Ba2Ge3O8 (space group No. 12)
functional: an optimally tuned hybrid (PBE-based)
tuned short-range Hartree–Fock exchange fraction: 26.1 %
position variance ⟨r²⟩ − ⟨r⟩² of the tuning Wannier function: 1.16 Å²